First-principles data

We ran r²SCAN+rVV10 on KAgPuCl5 (space group No. 15) and found that its distance to the next valence band of its spin is 0.00 eV and its distance to the valence top of the other spin is 1.48 eV.
When Cr2ZnC (space group No. 194) is calculated with DFT-r2SCAN, the quadrupole coupling size (Zn) is 19.5 MHz, the highest NQR line (Zn) is 5.86 MHz, the field gradient Vzz (C) is 0.60 ×10²¹ V/m² and the field gradient's asymmetry (C) is 0.04.
When RhZn2Al (space group No. 119) is calculated with DFT-r2SCAN, the permittivity at 633 nm (ε1) is 2.9 and the permittivity at 633 nm (ε2) is 14.
When TaNbSi3C5 (space group No. 156) (uniaxial strain ∥ [1-100]: +1%) is calculated with DFT-HSE06, the calculated band gap is 0.0 eV.
When ZrNbC2 (space group No. 166) is calculated with DFT-r2SCAN, the resistivity rise at 300 K is 0.45 % per K, the resistivity at 77 K is 2.1 μΩ cm, the resistivity of 8nm wire along best of three axes at 300 K is 35 μΩ cm, the current weighted mean free path at 300 K is 5.0 nm, the Drude lifetime at 300 K is 6.6 fs and the electronic thermal conductivity by Wiedemann Franz at 300 K is 32 W/(m K).
When FeGa4Al (space group I4/mcm) is calculated with DFT-r2SCAN (remark: metallic, and in good metals electrons carry most of the heat), the bulk over shear modulus is 1.73, the longitudinal sound speed is 4.92 km/s, the transverse sound speed is 2.81 km/s, the mean sound speed is 3.12 km/s, the Debye temperature is 371 K and the minimum lattice thermal conductivity is 0.93 W/(m K).
We ran HSE06 with spin–orbit coupling on valence-band holes in Sr2ScTaS6 (space group No. 14) and found that its Seebeck coefficient at 300 K (doping 1e+18 per cm³) is 458 μV/K, its Seebeck coefficient at 300 K (doping 1e+19 per cm³) is 266 μV/K, its Seebeck coefficient at 300 K (doping 1e+20 per cm³) is 109 μV/K and its Seebeck coefficient at 300 K (doping 1e+21 per cm³) is 48 μV/K.
We ran r²SCAN with spin–orbit coupling on valence-band holes in CdBeS2 (space group No. 115) and found that its highest power factor over relaxation time (300 K) is 10 ×10¹⁰ W/(m K² s), its highest power factor over relaxation time (600 K) is 28 ×10¹⁰ W/(m K² s) and its highest power factor over relaxation time (900 K) is 53 ×10¹⁰ W/(m K² s).